DFT results

crystal; space group; theory; DOS at EF [per eV per atom]
hexagonal YNi2Ga3; No. 191; r²SCAN; 0.57